With LDA, we obtain for tetragonal AsO4Sb [I41/a] a unit cell volume of 287.1 Å³, a number of atoms in the cell of 24 and a volume per atom of 11.96 Å³.